Simulation summary

At the r²SCAN+rVV10 with HSE06 band edges level, Fm-3m TiC(100) on Fm-3m BaF2(111) (remark: this method failed a lab check: a barrier's change between two metals on one substrate) shows an n-SBH of 2.92 eV and a p-SBH of 5.91 eV.

According to r2SCAN, orthorhombic LuMnP in Pnma has a magnetic moment of 1.0 μ_B/atom.